DFT results

Hole-type charge carriers in Ag3GeF7 (No. 8) was studied in HSE06 with spin–orbit coupling (remark: The holes are so heavy that they may hop rather than move in bands, which the calculation assumes), where its Seebeck coefficient at 900 K (doping 1e+18 per cm³) equals 813 μV/K, its Seebeck coefficient at 900 K (doping 1e+19 per cm³) equals 614 μV/K, its Seebeck coefficient at 900 K (doping 1e+20 per cm³) equals 416 μV/K and its Seebeck coefficient at 900 K (doping 1e+21 per cm³) equals 214 μV/K.
Holes in hexagonal BaZrSe3 (P63/mmc) was studied in r²SCAN with spin–orbit coupling (remark: The undoped crystal's own electrons and holes change the coefficient by 10 μV/K or more up to 10¹⁹ per cm³ at 300 K, up to 10²⁰ at 600 K and up to 10²⁰ at 900 K, and the second set's often at heavier doping and lower temperature too. Those values hang on the gap, and on giving electrons and holes the same relaxation time. r2SCAN can close a real gap. HSE06 gives these bands a gap of 0.02 eV), where its Seebeck coefficient at 900 K (doping 1e+18 per cm³) equals 5 μV/K, its Seebeck coefficient at 900 K (doping 1e+19 per cm³) equals 12 μV/K, its Seebeck coefficient at 900 K (doping 1e+20 per cm³) equals 79 μV/K and its Seebeck coefficient at 900 K (doping 1e+21 per cm³) equals 155 μV/K.
Hole-type charge carriers in CaPd(BO3)2 (No. 148) was studied in HSE06 with spin–orbit coupling, where its Seebeck coefficient at 900 K (doping 1e+18 per cm³) equals 867 μV/K, its Seebeck coefficient at 900 K (doping 1e+19 per cm³) equals 669 μV/K, its Seebeck coefficient at 900 K (doping 1e+20 per cm³) equals 471 μV/K and its Seebeck coefficient at 900 K (doping 1e+21 per cm³) equals 273 μV/K.
Hole-type charge carriers in BaAgInSe3 (No. 11) was studied in HSE06 with spin–orbit coupling, where its Seebeck coefficient at 900 K (doping 1e+18 per cm³) equals 645 μV/K, its Seebeck coefficient at 900 K (doping 1e+19 per cm³) equals 448 μV/K, its Seebeck coefficient at 900 K (doping 1e+20 per cm³) equals 252 μV/K and its Seebeck coefficient at 900 K (doping 1e+21 per cm³) equals 68 μV/K.